Simulation summary

## film of cubic Ir(111) on rhombohedral KNdTe2(10-14), lattice match 2
r2SCAN+rVV10 results
shortest nearest-neighbour distance across the interface: 2.69 angstrom
interface dipole potential step ΔV: 1.92 eV

## Be17 Ti2 in R-3m, #166
r2SCAN results
theoretical bandgap energy: 0.00 eV

## Al7 Ca2 Cd1 in P4mm, #99
LDA results
N(E) within ~0.2 eV of EF: 0.221 states/eV per atom

## Cr1 Fe1 Mg1 O4 in P4_122, #91, evaluated at temperature T = 600 K
r2SCAN+U results
κph ∥ a: 12 W m⁻¹ K⁻¹
κL along b: 12 W m⁻¹ K⁻¹
LTC along the c-axis: 13 W m⁻¹ K⁻¹

## Sr2Pt4ZnGe3 in P-4m2
r2SCAN results
Ge 4p electron count per atom (filled states): 3.1
centroid of the occupied Ge 4p PDOS (EF = 0): -3.68 eV

## F4 H2 O2 Zn3 in Pnnm, #58
r2SCAN results
mean atomic volume: 9.9 A^3/atom

## TiTaCu in P4/nmm, on the lattice of TiWCu
WC results
N(E) within ~0.2 eV of EF: 0.887 states/eV per atom

## C10H6Br2Cl2CuF2N2 in P2_1/c, #14
r2SCAN+rVV10 shifted to the HSE06 gap results
direct optical absorption onset E_onset at 1 μm⁻¹: 3.60 eV
theoretical optical absorption onset relative to Eg: 0.30 eV
direct optical absorption onset E_onset at 10 μm⁻¹: 4.59 eV
α_direct at λ = 589 nm: 0.00 per μm
η_max of an ideal 0.5 μm thick solar cell (direct transitions only): 0.7 %